Simulation summary

Formula & Symmetry & Method & Result \\
\hline
hexagonal Ge$_2$Hf$_6$Mn & P$\bar{6}$2m, #189 & r2SCAN meta-GGA & field gradient Vzz (Mn) 3.34 ×10²¹ V/m²; field gradient's asymmetry (Mn) 0.00; quadrupole coupling size (Mn) 26.6 MHz; highest NQR line (Mn) 7.99 MHz; field gradient Vzz (Ge) 2.69 ×10²¹ V/m²; field gradient's asymmetry (Ge) 0.00 \\
LaNiSn & P-62m & r2SCAN meta-GGA & field gradient Vzz (La) 4.77 ×10²¹ V/m²; field gradient's asymmetry (La) 0.60; quadrupole coupling size (La) 23.8 MHz; highest NQR line (La) 4.90 MHz; field gradient Vzz (Sn) 9.03 ×10²¹ V/m²; field gradient's asymmetry (Sn) 0.02 \\
Rb2PdPu3O12 & R-3 & r2SCAN+U & field gradient Vzz (Rb) 0.72 ×10²¹ V/m²; field gradient's asymmetry (Rb) 0.00; quadrupole coupling size (Rb) 2.32 MHz; highest NQR line (Rb) 1.16 MHz \\
orthorhombic Ag$_2$Br$_4$Na & Imma, #74 & r2SCAN+rVV10 & field gradient Vzz (Na) -0.50 ×10²¹ V/m²; field gradient's asymmetry (Na) 0.66; quadrupole coupling size (Na) 1.26 MHz; highest NQR line (Na) 0.673 MHz \\
tetragonal CoGaPt$_6$ & P4/mmm, #123 & r2SCAN meta-GGA & field gradient Vzz (Co) -3.92 ×10²¹ V/m²; field gradient's asymmetry (Co) 0.00; quadrupole coupling size (Co) 39.8 MHz; highest NQR line (Co) 8.53 MHz; field gradient's asymmetry (Ga) 0.00 \\
orthorhombic AlLuRh & Pnma, #62 & r2SCAN meta-GGA & field gradient Vzz (Al) -1.40 ×10²¹ V/m²; field gradient's asymmetry (Al) 0.25; quadrupole coupling size (Al) 4.98 MHz; highest NQR line (Al) 1.47 MHz \\
tetragonal Ge$_3$Ir$_4$La$_2$Pd & P$\bar{4}$m2, #115 & r2SCAN meta-GGA & field gradient Vzz (La) 4.52 ×10²¹ V/m²; quadrupole coupling size (La) 22.5 MHz; highest NQR line (La) 4.81 MHz; field gradient Vzz (Pd) -3.11 ×10²¹ V/m²; field gradient's asymmetry (Pd) 0.00 \\
Rb2KCdF5 & Immm & r2SCAN meta-GGA & field gradient Vzz (Rb) -6.33 ×10²¹ V/m²; field gradient's asymmetry (Rb) 0.09; quadrupole coupling size (Rb) 20.4 MHz; highest NQR line (Rb) 10.2 MHz; field gradient Vzz (K) 1.45 ×10²¹ V/m²; field gradient's asymmetry (K) 0.79 \\
NaCaPuBr6 & P-31c & r2SCAN+U & field gradient Vzz (Na) 0.037 ×10²¹ V/m²; field gradient's asymmetry (Na) 0.96; quadrupole coupling size (Na) 0.094 MHz; highest NQR line (Na) 0.054 MHz; field gradient Vzz (Ca) 0.36 ×10²¹ V/m²; field gradient's asymmetry (Ca) 0.06 \\
tetragonal B$_7$Mg$_3$O$_{13}$S & I$\bar{4}$c2, #120 & r2SCAN meta-GGA & field gradient Vzz (S) 29.4 ×10²¹ V/m²; field gradient's asymmetry (S) 0.12; quadrupole coupling size (S) 49.4 MHz; highest NQR line (S) 24.7 MHz \\
orthorhombic ordered Mg$_{1.5}$Zn$_{0.5}$Pt & Pnma, #62 & r2SCAN meta-GGA & field gradient Vzz (Zn) -5.03 ×10²¹ V/m²; field gradient's asymmetry (Zn) 0.64; quadrupole coupling size (Zn) 14.8 MHz; highest NQR line (Zn) 4.17 MHz \\
orthorhombic Ir$_5$RhY$_6$ & Cmmm, #65 & r2SCAN meta-GGA & field gradient Vzz (Rh) -0.71 ×10²¹ V/m²; field gradient's asymmetry (Rh) 0.93 \\
Y2Mn2Cu15 & R-3m & r2SCAN meta-GGA & field gradient Vzz (Y) 0.90 ×10²¹ V/m²; field gradient's asymmetry (Y) 0.00; field gradient Vzz (Mn) 3.79 ×10²¹ V/m²; field gradient's asymmetry (Mn) 0.00; quadrupole coupling size (Mn) 30.3 MHz; highest NQR line (Mn) 9.08 MHz \\
C8H8Cd2N16 & P21/c & r2SCAN+rVV10 & field gradient Vzz (Cd) 6.81 ×10²¹ V/m²; field gradient's asymmetry (Cd) 0.07 \\
Y4InSe3 & Cmmm & r2SCAN+rVV10 & field gradient Vzz (In) 12.8 ×10²¹ V/m²; field gradient's asymmetry (In) 0.11; quadrupole coupling size (In) 238 MHz; highest NQR line (In) 39.7 MHz \\
tetragonal FePd$_6$Rh & P4/mmm, #123 & r2SCAN meta-GGA & field gradient Vzz (Fe) -2.44 ×10²¹ V/m²; field gradient's asymmetry (Fe) 0.00; field gradient Vzz (Rh) -0.52 ×10²¹ V/m²; field gradient's asymmetry (Rh) 0.00 \\
monoclinic Au$_5$Li$_6$Zn & C2/m, #12 & r2SCAN meta-GGA & field gradient Vzz (Zn) 3.23 ×10²¹ V/m²; field gradient's asymmetry (Zn) 0.25; quadrupole coupling size (Zn) 9.51 MHz; highest NQR line (Zn) 2.82 MHz \\
rhombohedral Ag$_3$CaTe$_3$ & R$\bar{3}$, #148 & r2SCAN+rVV10 & field gradient Vzz (Te) 5.36 ×10²¹ V/m²; field gradient's asymmetry (Te) 0.77 \\
monoclinic Rh$_4$Sr$_3$Zn$_2$ & C2/m, #12 & r2SCAN meta-GGA & field gradient Vzz (Zn) 8.40 ×10²¹ V/m²; field gradient's asymmetry (Zn) 0.47; quadrupole coupling size (Zn) 24.8 MHz; highest NQR line (Zn) 7.15 MHz \\
monoclinic BaSe$_4$SiSr & P2$_1$/m, #11 & r2SCAN+rVV10 & field gradient Vzz (Ba) 4.15 ×10²¹ V/m²; field gradient's asymmetry (Ba) 0.53; quadrupole coupling size (Ba) 23.7 MHz; highest NQR line (Ba) 12.4 MHz; field gradient Vzz (Sr) -3.39 ×10²¹ V/m²; field gradient's asymmetry (Sr) 0.83 \\
ZnSnP4O12 & C2/c & r2SCAN meta-GGA & field gradient Vzz (Zn) -2.68 ×10²¹ V/m²; field gradient's asymmetry (Zn) 0.83; quadrupole coupling size (Zn) 7.92 MHz; highest NQR line (Zn) 2.16 MHz; field gradient Vzz (Sn) 4.80 ×10²¹ V/m²; field gradient's asymmetry (Sn) 0.45 \\
tetragonal GaLa$_4$ & P$\bar{4}$2$_1$c, #114 & r2SCAN meta-GGA & field gradient Vzz (La) -18.4 ×10²¹ V/m²; field gradient's asymmetry (La) 0.28; quadrupole coupling size (La) 91.7 MHz; highest NQR line (La) 19.5 MHz \\
tetragonal GaIn$_4$Mg$_4$ & I4/mmm, #139 & r2SCAN meta-GGA & field gradient Vzz (Mg) -0.09 ×10²¹ V/m²; field gradient's asymmetry (Mg) 0.89; quadrupole coupling size (Mg) 0.419 MHz; highest NQR line (Mg) 0.113 MHz; field gradient Vzz (In) 2.62 ×10²¹ V/m²; field gradient's asymmetry (In) 0.51 \\
hexagonal Cr$_3$O$_8$Zn$_2$ & P6$_3$mc, #186 & r2SCAN+U & field gradient Vzz (Cr) -6.69 ×10²¹ V/m²; field gradient's asymmetry (Cr) 0.25; quadrupole coupling size (Cr) 24.3 MHz; highest NQR line (Cr) 12.3 MHz \\
hexagonal CuLa$_3$Mg$_3$Pt$_2$ & P$\bar{6}$2m, #189 & r2SCAN meta-GGA & field gradient Vzz (La) -5.33 ×10²¹ V/m²; quadrupole coupling size (La) 26.5 MHz; highest NQR line (La) 5.68 MHz; field gradient Vzz (Mg) 0.41 ×10²¹ V/m²; field gradient's asymmetry (Mg) 0.67 \\
monoclinic Ac$_2$LaTe$_6$Tl$_3$ & C2/m, #12 & r2SCAN+rVV10 & field gradient Vzz (La) 0.67 ×10²¹ V/m²; field gradient's asymmetry (La) 0.57; quadrupole coupling size (La) 3.32 MHz; highest NQR line (La) 0.687 MHz; field gradient Vzz (Ac) 3.69 ×10²¹ V/m²; field gradient's asymmetry (Ac) 0.13 \\
monoclinic FeGe$_2$LiO$_6$ & C2/c, #15 & r2SCAN+U & field gradient Vzz (Ge) -5.23 ×10²¹ V/m²; field gradient's asymmetry (Ge) 0.72; quadrupole coupling size (Ge) 24.8 MHz; highest NQR line (Ge) 3.95 MHz \\
tetragonal AcAl$_3$Zn & I4mm, #107 & r2SCAN meta-GGA & field gradient Vzz (Ac) 9.94 ×10²¹ V/m²; field gradient's asymmetry (Ac) 0.00 \\
HfNiAl2 & P4/mmm & r2SCAN meta-GGA & field gradient Vzz (Hf) 8.73 ×10²¹ V/m²; field gradient's asymmetry (Hf) 0.00; quadrupole coupling size (Hf) 711 MHz; highest NQR line (Hf) 152 MHz; field gradient Vzz (Ni) 0.81 ×10²¹ V/m²; field gradient's asymmetry (Ni) 0.00 \\
monoclinic NiRhY$_3$ & P2$_1$/m, #11 & r2SCAN meta-GGA & field gradient Vzz (Ni) -2.34 ×10²¹ V/m²; field gradient's asymmetry (Ni) 0.96; quadrupole coupling size (Ni) 9.17 MHz; highest NQR line (Ni) 5.24 MHz; field gradient Vzz (Rh) -7.57 ×10²¹ V/m²; field gradient's asymmetry (Rh) 0.73 \\
monoclinic Ta$_2$Te$_6$V & C2/m, #12 & r2SCAN+rVV10 & field gradient Vzz (Ta) -18.3 ×10²¹ V/m²; field gradient's asymmetry (Ta) 0.26; quadrupole coupling size (Ta) 1400 MHz; highest NQR line (Ta) 298 MHz; field gradient Vzz (V) 2.54 ×10²¹ V/m²; field gradient's asymmetry (V) 0.86 \\
SrAg2Ta2O7 & Immm & r2SCAN meta-GGA & field gradient Vzz (Ag) -2.37 ×10²¹ V/m²; field gradient's asymmetry (Ag) 0.97; field gradient Vzz (Sr) -0.28 ×10²¹ V/m²; field gradient's asymmetry (Sr) 0.52; quadrupole coupling size (Sr) 2.05 MHz; highest NQR line (Sr) 0.335 MHz \\